Calculated properties

Compound & Space group & Functional & Unit cell volume (Z = 1) [Å³] \\
\hline
Ti2Mn2RhIrSi2 & P-4m2 & r²SCAN & 101.0 \\